Simulation summary

[revTPSS] tetragonal ScRuRh₂B [P4/mmm]: unit cell volume (Z = 1) = 68.17 Å³